Calculated properties

r2SCAN+rVV10 predicts that CrPoBr (P2₁/m) has a bulk modulus of 28 GPa.
DFT-r2SCAN predicts that MgTi4Co5 (P4/mmm) has a bulk modulus of 129 GPa.
r2SCAN+rVV10 predicts that bismuth telluride (Bi₂Te) (P-3m1) has a bulk modulus of 54 GPa.
DFT-PBEsol predicts that intermetallic Cs₂AuBi (Cmcm) has a bulk modulus of 13 GPa.
PET-OMat-S+D3(BJ) (machine-learned potential) predicts that Li₂YLuSeS₃ (Pm) has a bulk modulus of 55 GPa.
r2SCAN+U gives Co₂P₅O₁₆ (P2/c) a bulk modulus of 51 GPa.
BEEF-vdW predicts that beta-AgI (P63mc) has a bulk modulus of 21 GPa. As measured, it has a bulk modulus of 23.84 GPa (wurtzite, 298 K, adiabatic, Hill average of measured single-crystal constants, ultrasonic pulse).
DFT-HSE06 gives intermetallic CuNiGaAl (P4mm) a bulk modulus of 139 GPa.
DFT-r2SCAN gives TiNi2Pd3 (Cmmm) a bulk modulus of 189 GPa.
DFT-r2SCAN gives hafnium rhodium arsenide (HfRhAs) (Pnma) a bulk modulus of 196 GPa.
r2SCAN+U predicts that LaGdCuTiO₆ (Pc) has a bulk modulus of 153 GPa.
DFT-PBEsol gives tantalum silicide (Ta₃Si) (P4₂/n) a bulk modulus of 220 GPa.
PET-OMat-S (machine-learned potential) predicts that TiWCu (P4/nmm) has a bulk modulus of 177 GPa.
r2SCAN+rVV10 gives barium indium arsenide (Ba₃In₂As₄) (Pnnm) a bulk modulus of 40 GPa.
DFT-r2SCAN predicts that Zr3Ni (Cmcm) has a bulk modulus of 107 GPa.
DFT-r2SCAN predicts that yttrium iron silicide (Y₂Fe₃Si₅) (P4/mnc) has a bulk modulus of 140 GPa.
DFT-PBEsol predicts that intermetallic NaBaBi (F-43m) has a bulk modulus of 22 GPa.
DFT-r2SCAN predicts that Na₅Dy₄Si₄O₁₆F (I-4) has a bulk modulus of 119 GPa.
DFT-r2SCAN predicts that Mn₃Se₂S₂ (P-1) has a bulk modulus of 50 GPa.
r2SCAN+rVV10 gives intermetallic Ba₂AgBi (Fm-3m) a bulk modulus of 31 GPa.
DFT-r2SCAN gives strontium platinum gallium silicide (Sr₂Pt₃GaSi₄) (P-4m2) a bulk modulus of 116 GPa.
DFT-r2SCAN predicts that Mo (Pm-3n) has a bulk modulus of 268 GPa. In the lab, Mo (bcc, Im-3m) shows a bulk modulus of 261 GPa.
DFT-r2SCAN predicts that Zr2ZnAs (P21/m) has a bulk modulus of 130 GPa.
r2SCAN+rVV10 gives alpha-NaFeO2-type KCeS₂ a bulk modulus of 43 GPa.
r2SCAN+rVV10 gives lanthanum yttrium sulfide (LaY₂S₄) (R-3m) a bulk modulus of 40 GPa.
DFT-r2SCAN predicts that V3AuC (Pm-3m) has a bulk modulus of 193 GPa.
MACE-MPA-0 (machine-learned potential) predicts that ZrVMoN3 (I4mm) has a bulk modulus of 261 GPa.
DFT-r2SCAN predicts that hafnium aluminum germanide (Hf₂AlGe₃) (Amm2) has a bulk modulus of 121 GPa.
DFT-r2SCAN predicts that Zn₄B₆O₁₂Te (I-43m) has a bulk modulus of 190 GPa.
DFT-r2SCAN predicts that intermetallic MoZnAl₂ (I4/mmm) has a bulk modulus of 154 GPa.
PET-OMat-S (machine-learned potential) gives intermetallic Ni₂AuCuSn₄ (P-3m1) a bulk modulus of 94 GPa.
r2SCAN+rVV10 predicts that Rb6AlSb3 (P21/m) has a bulk modulus of 16 GPa.